* La2IrPtIn4 (Amm2): r2SCAN real relative permittivity (n² − k²) at 633 nm 2.4, imaginary permittivity ε″ at 633 nm 23
* Nb4GaGe (P4/mcc): r2SCAN (remark: metallic, and in good metals electrons carry most of the heat) K/μ 1.86, compressional wave velocity 6.15 km s⁻¹, shear-wave speed c_s 3.44 km s⁻¹, Debye velocity 3.83 km s⁻¹, Debye temperature θ_D 443 K, κ_L,min 1.1 W/m·K
* La2ZnO2 (105) (I4/mmm): r2SCAN work function Φ 2.69 eV
* dicalcium stannate (I4/mmm): HSE06+BSE refractive index n at 589 nm with electron-hole interaction 2.027
* AcSCl (P21/c): r²SCAN+rVV10 nearest-neighbour Ac–S distance 2.94 Å, nearest-neighbour Ac–Cl distance 3.04 Å
* ZnSnSe (R3m), on the lattice of HgSnSe: optB86b-vdW calculated min. direct gap 0.709 eV
* RbTlOsCl6 (C2): r²SCAN+rVV10 n-type DOS effective mass 12 m0, effective density of states in the conduction band at 300 K 1.1e+21 cm⁻³, energy separation to the next conduction band of the same spin 0.00 eV, m_dh* 14 m0, effective DOS N_v (T = 300 K) 1.3e+21 cm⁻³, energy offset ΔE to the next same-spin valence band 0.03 eV
* La3Se4 (I-43d), zirconium-for-lanthanum substitution (Zr(La)), 1 in 12: HSE06 substitutional energy 2.08 eV
* ZnInF5 (C2/c): r2SCAN average phonon frequency of the Zn atoms 199 cm-1, average phonon frequency of the In atoms 177 cm-1, average phonon frequency of the F atoms 280 cm-1
* CuMg2InSe4 (100) (Pmn21): r2SCAN surface energy σ 0.44 J m⁻²
* Ta5Al3 (Cmmm): r2SCAN optical reflectivity R at 450 nm 51 %, optical reflectivity R at 550 nm 55 %, optical reflectivity R at 633 nm 56 %, optical reflectivity R at 650 nm 56 %
* RbBeSb (P-6m2): r2SCAN lowest optical phonon frequency at Γ (imaginary shown as negative) 70.72 cm-1, c-axis κ_lat at 300 K 2.447 W/m·K